Calculated properties

r2SCAN+U run on CaCmV2O6 (Pc, #7) finished: mh* (⊥ ab plane) = 3.1 m₀, m*h,a = 5.1 m₀, effective hole mass parallel to b = 5.2 m₀
r2SCAN run on Ba3Hg10In (Immm, #71) finished: reflectance at 450 nm = 62 %, reflectance at 550 nm = 62 %, reflectance at 633 nm = 64 %, reflectance at 650 nm = 65 %
r2SCAN run on K4Na2AsP (P-6m2, #187) finished: average volume per atom = 31.3 Å³ per atom
r2SCAN run on Ti2NbFe (P4/mmm, #123) finished: incompressibility = 137 GPa
r2SCAN run on Y2ScCu4Ge2Si2 (Immm, #71) finished: resistivity × MFP, worst axis = 58.0 ×10⁻¹⁶ Ω m²
r2SCAN run on CeMg (P4/mmm) finished: volume-normalized absorption cross section of a small nanosphere in water (400–700 nm) = 20 μm²/μm³, volume-normalized absorption cross section of a small nanosphere in water (700–1350 nm) = 5.3 μm²/μm³
HSE06 run on HfTeSe4 (P2/m, #10) finished: calculated electronic band gap = 1.20 eV
r2SCAN run on Co11Si5 (Pm-3m) finished: mass per unit volume = 7.749 g/cm³, mean distance to the closest neighbouring atom = 2.379 angstrom, cell length a = 5.529 angstrom, ⟨d⟩ from the Co site to its 8 NNs = 2.397 angstrom
SCAN run on InGa3P3As (Amm2, #38), -1% strain applied along the [001] axis finished: calculated electronic band gap = 1.15 eV
SCAN run on BaCaCoWO6 (F-43m, #216) finished: total magnetic moment per atom = 0.30 μB per atom
r2SCAN run on MgNbRu2 (P4/mmm, #123), 99Ru Mössbauer spectroscopy finished: δ(Ru) relative to metallic Ru = -0.17 mm/s, quadrupole coupling eQV_zz at the Ru site = -0.30 mm/s, principal component of the electric field gradient at the ruthenium site = -3.90 ×10²¹ V/m², EFG asymmetry parameter η at the Ru site = 0.00
r2SCAN run on Y(ClO4)3 (P6_3/m, #176) finished: principal component of the electric field gradient at the yttrium site = -5.93 ×10²¹ V/m², EFG asymmetry parameter η at the Y site = 0.00, principal component of the electric field gradient at the chlorine site = -3.21 ×10²¹ V/m², EFG asymmetry parameter η at the Cl site = 0.38, unsigned quadrupole coupling constant (QCC) of Cl = 6.35 MHz, highest nuclear quadrupole resonance frequency of chlorine = 3.25 MHz
DD-RSH-CAM run on Al4CO4 (Cmc2_1, #36), C vacancy (remark: further charges may be stable) finished: E(-/2-) - E_VBM = 6.27 eV, E_CBM - E(-/2-) = 0.45 eV
r2SCAN run on NbFe4Ru (F-43m, #216), (110) slab, terminated by a half layer of Fe over NbFe2Ru finished: mean specific surface energy = 2.58 J/m², mean surface stress (fxx + fyy)/2 (tension positive) = 2.4 N/m
r2SCAN with HSE06 band edges run on Zn5TeSe4 (I-4m2, #119), N-on-Te substitution, in the growth regime where the defect forms most readily finished: energy of formation for net charge 0 with the electron chemical potential at the VBM = 2.42 eV, energy of formation for net charge -1 with the electron chemical potential at the VBM = 2.51 eV
r2SCAN+rVV10 run on CeSb2 (Cmce, #64) finished: Ce local moment = 0.88 Bohr magnetons
r2SCAN run on UHf3C4 (R-3m), (01-18) surface finished: surface energy γ = 1.67 J/m²
r2SCAN run on Mg3ZnBi (P2_1/m, #11) finished: elastic constant C46 = 4.4 GPa
r2SCAN+rVV10 run on Ho3AsSeS (P3m1, #156) finished: principal plasma energy ratio ħω_p,mid/ħω_p,max = 1, flat-surface absorptance averaged over the solar spectrum = 43 %, daylight transmittance at a film thickness of 10 nm = 79 %, plasmonic figure of merit −ε′/ε″ at 633 nm = 0.67, 633 nm reflectivity = 38 %, polarised reflectance contrast ΔR at 633 nm = 20 points
HSE06 run on CeSiO4 (I4_1/amd, #141) finished: calculated electronic band gap = 3.19 eV
PBEsol run on NbWMo4 (Cmm2, #35) finished: incompressibility = 268 GPa
r2SCAN run on Sc2TiO5 (Cmcm) finished: mass per unit volume = 3.62 g/cm³, crystal binding energy relative to isolated atoms = 7.02 eV/atom
r2SCAN run on Al2SbAs (P-4m2, #115) finished: valence band edge slope dE_v/dT at 300 K with fixed lattice parameters = 0.18 meV/K, fixed-lattice zero-point renormalisation of the valence band edge = 30 meV, electron–phonon renormalisation of the valence band maximum at 300 K with fixed lattice parameters = 69 meV
r2SCAN + SOC run on anorthite (CaAl2Si2O8) (P-1, #2), n-type conduction finished: thermoelectric power at 600 K and a carrier density of 1e+18 cm⁻³ = -487 μV K⁻¹, thermoelectric power at 600 K and a carrier density of 1e+19 cm⁻³ = -292 μV K⁻¹, thermoelectric power at 600 K and a carrier density of 1e+20 cm⁻³ = -119 μV K⁻¹